First-principles data

DFT (r2SCAN) gives La4Ge2As in I-42d a states at the Fermi level per eV per atom of its element (La 5d) of 1.25, a states at the Fermi level per eV per atom of its element (La 4f) of 0.10, a states at the Fermi level per eV per atom of its element (Ge 4s) of 0.009, a states at the Fermi level per eV per atom of its element (Ge 4p) of 0.14, a states at the Fermi level per eV per atom of its element (As 4s) of 0.010 and a states at the Fermi level per eV per atom of its element (As 4p) of 0.087.

DFT (r2SCAN) predicts that WRu7 in P-6m2 has an elastic constant (C11) of 587 GPa, an elastic constant (C12) of 204 GPa, an elastic constant (C13) of 196 GPa, an elastic constant (C33) of 664 GPa and an elastic constant (C44) of 192 GPa.

DFT-LDA predicts that Ba3CaSe4 in Cmmm has a hole mass (harmonic mean over directions) of 0.413 m_e, a shear modulus (Hill average) of 25.86 GPa, a Young's modulus (Hill average) of 65.45 GPa, a Poisson's ratio (Hill average) of 0.265, a longitudinal speed of sound in a polycrystal of 4.008 km/s and a transverse speed of sound in a polycrystal of 2.265 km/s.

hybrid DFT (HSE06) gives Pd3Au3In2 in Pmmm (-1.5% uniaxial strain along [001]) (remark: doubtful: the k-mesh, or the interpolation on it, may be too coarse) a density of states within about 0.2 eV of the Fermi level of 0.240 states/eV per atom.

DFT (r2SCAN) gives Na4Cd3PuO8 in R-3m an electron mass (in the ab plane) of 6.3 m_e and an electron mass (along c) of 22 m_e.

r²SCAN+rVV10 with HSE06 band edges predicts that HfMo2(100) on a Gd2Ti2O7(100) substrate (remark: this method failed a lab check: a barrier's change between two metals on one substrate; 4f levels left out) has an electron barrier of 0.44 eV and a hole barrier of 4.05 eV.

DFT (PBEsol) predicts that a Pb(Tl) center in Fr2TlRhF6 in Fm-3m (1 out of 4) (remark: doubtful) has a substitution energy of 0.76 eV.

v2-sregTM gives ordered NiGe1.5Si0.5 in Aem2 (under 4.5 GPa) a density of states within about 0.4 eV of the Fermi level of 0.348 states/eV per atom.

DFT-LDA gives the (001) Ir2O2F3 surface in C2/c (10.8 Å slab) a work function of 6.24 eV.

r²SCAN+rVV10 gives Cs3PmBi2Te6 in C2/m (remark: 4f levels left out) a calculated band gap of 2.05 eV.

r²SCAN+rVV10 predicts that a Vac(O)^0 center in antiperovskite Sr3GeO in Pnma (under oxygen-rich conditions) has a defect formation energy of 7.09 eV.

GAM predicts that Ga2SnTe in I-42d has a volume of 33.7 Å³/atom.

DFT (r2SCAN) gives Ti3MnCo4 in R-3m a colour CIELAB (L*) of 78, a colour CIELAB (a*) of -1, a colour CIELAB (b*) of -2 and a colour CIELAB (C*) of 3.

hybrid DFT (HSE06) predicts that TaTi2Al4 in I4/mmm (remark: doubtful: it includes the strain energy of another functional's geometry) has an energy of formation of -0.32 eV/atom.

r²SCAN+rVV10 predicts that Tl2NpI2Cl4 in C2/m has an effective density of valence states at 300 K of 2.4e+20 per cm³, a distance to the next valence band of its spin of 0.02 eV and a distance to the valence top of the other spin of 0.29 eV.

DFT (r2SCAN) gives MgRuO4 in P2/c (at 600 K) a frequency below which heat is carried (50%) of 89 cm-1 and a frequency below which heat is carried (90%) of 271 cm-1.